Computed values

1. C28H14Cl2N4 (P-1), +2.25% (001) biaxial strain: r2SCAN+D3(BJ) wavenumber of the lowest-lying optical phonon at the Brillouin zone centre (negative if imaginary) 39.15 cm⁻¹
2. ZnTiMg (P4/nmm): DFT-PBEsol wavenumber of the lowest-lying optical phonon at the Brillouin zone centre (negative if imaginary) 104.1 cm⁻¹
3. L10 VIr (P4/mmm): DFT-r2SCAN wavenumber of the lowest-lying optical phonon at the Brillouin zone centre (negative if imaginary) 173.4 cm⁻¹
4. NiAs-type IrSn (P63/mmc), +0.5% biaxial strain in the (11-20) plane: DFT-r2SCAN wavenumber of the lowest-lying optical phonon at the Brillouin zone centre (negative if imaginary) 101.0 cm⁻¹
5. Al3PSb2 (I-4m2), +1% (110) biaxial strain: DFT-PBEsol wavenumber of the lowest-lying optical phonon at the Brillouin zone centre (negative if imaginary) 58.49 cm⁻¹, average lattice thermal conductivity at 300 K 22.62 W/mK, lattice thermal conductivity perpendicular to the c axis at 300 K 25.26 W/mK, isotopically pure lattice thermal conductivity κ_pure at 300 K, averaged over x, y and z 22.96 W/mK
6. AgCsH2I4 (I422): PET-MAD-S 1.6 (machine-learned potential) wavenumber of the lowest-lying optical phonon at the Brillouin zone centre (negative if imaginary) -72.97 cm⁻¹
7. Pb3SnIr2 (Pn-3m), [001]–[110] shear strain: +3%: DFT-PBEsol wavenumber of the lowest-lying optical phonon at the Brillouin zone centre (negative if imaginary) 46.53 cm⁻¹
8. LuBa2PO6 (Fm-3m): DFT-r2SCAN wavenumber of the lowest-lying optical phonon at the Brillouin zone centre (negative if imaginary) 140.2 cm⁻¹, average high-frequency dielectric constant 4.162, mean long-wavelength refractive index 2.040, optical anisotropy Δn (ne − no) 0.000
9. CdPbF6 (R-3), +3% biaxial strain in the (0001) plane, other dimensions held: PET-MAD-S 1.6 (machine-learned potential) wavenumber of the lowest-lying optical phonon at the Brillouin zone centre (negative if imaginary) 85.02 cm⁻¹
10. SnCd3Te4 (I-42m): PET-OMat-S (machine-learned potential) wavenumber of the lowest-lying optical phonon at the Brillouin zone centre (negative if imaginary) 37.74 cm⁻¹
11. LaSbS2F2 (Pmn21), +0.75% biaxial strain in the (001) plane: DFT-r2SCAN wavenumber of the lowest-lying optical phonon at the Brillouin zone centre (negative if imaginary) -84.55 cm⁻¹, average high-frequency dielectric constant 5.692, mean long-wavelength refractive index 2.386
12. IrIn6 (P4/mmm), -1.5% biaxial strain in the (110) plane: DFT-PBEsol wavenumber of the lowest-lying optical phonon at the Brillouin zone centre (negative if imaginary) 35.26 cm⁻¹
13. In2Pt (Fm-3m): PET-OMAD-S (machine-learned potential) wavenumber of the lowest-lying optical phonon at the Brillouin zone centre (negative if imaginary) 134.9 cm⁻¹
14. PtS (P42/mmc): DFT (LDA) wavenumber of the lowest-lying optical phonon at the Brillouin zone centre (negative if imaginary) 103.0 cm⁻¹
15. TiTaSi2As2 (P4mm): PET-OMAD-S (machine-learned potential) wavenumber of the lowest-lying optical phonon at the Brillouin zone centre (negative if imaginary) 113.2 cm⁻¹
16. TiW2Nb3C3 (R3): MACE-MPA-0 (machine-learned potential) wavenumber of the lowest-lying optical phonon at the Brillouin zone centre (negative if imaginary) 108.5 cm⁻¹
17. AuS2Cl (C2221), at the lattice parameters of AuS2Br: HSE06+D3 wavenumber of the lowest-lying optical phonon at the Brillouin zone centre (negative if imaginary) 39.92 cm⁻¹
18. HfTi2Li3 (P4/mmm): DFT-HSE06 wavenumber of the lowest-lying optical phonon at the Brillouin zone centre (negative if imaginary) 86.19 cm⁻¹
19. Ga2PdPtCa (P4/nmm): DFT-PBEsol wavenumber of the lowest-lying optical phonon at the Brillouin zone centre (negative if imaginary) 52.43 cm⁻¹
20. MoMg2O5 (Cmcm): DFT-PBEsol wavenumber of the lowest-lying optical phonon at the Brillouin zone centre (negative if imaginary) -146.9 cm⁻¹, average high-frequency dielectric constant 4.762, mean long-wavelength refractive index 2.182
21. SnIn2S (R-3m): DFT-r2SCAN wavenumber of the lowest-lying optical phonon at the Brillouin zone centre (negative if imaginary) 69.52 cm⁻¹
22. YCuSrSe3 (P21/m): PET-OMAD-S+D3(BJ) (machine-learned potential) wavenumber of the lowest-lying optical phonon at the Brillouin zone centre (negative if imaginary) 49.62 cm⁻¹, average lattice thermal conductivity at 300 K 2.802 W/mK, isotopically pure lattice thermal conductivity κ_pure at 300 K, averaged over x, y and z 2.828 W/mK
23. SiGe3O8 (P-4), -1.2% (001) biaxial strain: DFT-PBEsol wavenumber of the lowest-lying optical phonon at the Brillouin zone centre (negative if imaginary) 43.66 cm⁻¹
24. cubic CdSe (F-43m), uniaxially strained by -1.5% along [110]: optB86b-vdW wavenumber of the lowest-lying optical phonon at the Brillouin zone centre (negative if imaginary) 163.2 cm⁻¹